Calculated properties

Compound; Symmetry; Method; Remark; Result
K2CuMnCl6; P4/m; r2SCAN+rVV10; -; total magnetic moment 4.0 μB per formula unit
monoclinic intermetallic W₂Mo₂Co; Cm, #8; HISS; another spin order may be lower; total moment μ_tot 2.33 μB per formula unit
trigonal intermetallic RhNi₂Fe₃; P3m1, #156; PBE; another spin order may be lower; net moment per formula unit 10.50 μB
MnAu5Bi; P4/mmm; r2SCAN; -; net moment per formula unit 0.00 μB
tetragonal calcium manganese arsenide CaMnAs; P4/nmm, #129; r2SCAN; -; total moment μ_tot 4.00 μB per formula unit
monoclinic Ca₂(O₂)Cl₃; C2/m, #12; r2SCAN; -; total magnetic moment per formula unit 0.00 μB
rhombohedral strontium nickel platinum oxide Sr₃NiPtO₆; R3̄c, #167; r2SCAN; -; magnetic moment per formula unit 0.00 μB
HfWO4; P-1; r2SCAN+U; the magnetic order is undecided; magnetic moment per formula unit 2.00 μB
tetragonal cadmium cobalt oxide CdCoO₂; P4/mmm, #123; PBEsol; another spin order may be lower; magnetic moment 3.00 μB/formula unit
VCo2Si; Fm-3m; PBEsol; -; total magnetic moment 2.68 μB/formula unit
ScPt2Ni; P4/mmm; r2SCAN+SOC; -; total magnetic moment 0.61 μB/formula unit
triclinic calcium manganese oxide CaMn₄O₈; P1̄, #2; r2SCAN+U; -; total magnetic moment 0.00 μB per formula unit
orthorhombic intermetallic Fe₇Co; Pmmm, #47; PBEsol; -; total moment μ_tot 17.62 μB per formula unit
FeNi2Rh3; Cmmm; r2SCAN; -; magnetic moment 7.57 μB/formula unit
LuTe3; P21; r2SCAN+D4; -; magnetic moment 0.00 μB/formula unit
triclinic rubidium cobalt manganese bromide Rb₂CoMnBr₆; P1̄, #2; r2SCAN+U+rVV10; -; total spin moment 2.0 μB/formula unit
tetragonal copper cobalt phosphide CuCoP; P4/nmm, #129; PBEsol; -; magnetic moment per formula unit 0.12 μB
Ni7Al; I4/mmm; r2SCAN; -; magnetic moment 3.79 μB/formula unit
rhombohedral platinum selenide PtSe; R3̄m, #166; LDA; -; magnetic moment 0.00 μB/formula unit
hexagonal rubidium cadmium arsenide RbCdAs; P6̄m2, #187; HSEsol; -; magnetic moment 0.00 μB/formula unit
gamma-CuBr; F4̄3m, #216; r2SCAN+rVV10; -; magnetic moment 0.00 μB per formula unit
monoclinic bismuth manganese vanadium oxide BiMn₂VO₇; Cm, #8; PBE0; another spin order may be lower; magnetic moment 8.00 μB per formula unit
tetragonal intermetallic Fe₃Ni₁₃; P4/mmm, #123; r2SCAN; -; total magnetic moment 18.53 μB per formula unit
Mn2Mo2O7; Fdd2; PBE+U; another spin order may be lower; net moment 8.00 μB/formula unit
orthorhombic Ni₂SbP; Pbcm, #57; r2SCAN+rVV10; -; net moment 0.00 μB/formula unit
tetragonal calcium copper zinc germanide CaCuZnGe₂; I4̄m2, #119; r2SCAN; -; magnetic moment 0.00 μB per formula unit
tetragonal magnesium manganese telluride MgMnTe₂; P4̄m2, #115; r2SCAN+rVV10; -; total spin moment per formula unit 0.00 μB
cubic chromium hafnium fluoride CrHfF₆; Fm3̄m, #225; PBE; another spin order may be lower; net moment per formula unit 4.0 μB
Sc6Te2Se; C2/m; r2SCAN; -; magnetic moment per formula unit 0.00 μB
monoclinic CrOF; P2₁/m, #11; r2SCAN+U+rVV10; -; magnetic moment per formula unit 3.0 μB
rhombohedral SbSe; R3̄m, #166; r2SCAN+D4; -; net moment per formula unit 0.00 μB
monoclinic CuScBiCrO₆; Cm, #8; r2SCAN; another spin order may be lower; total spin moment 3.0 μB/formula unit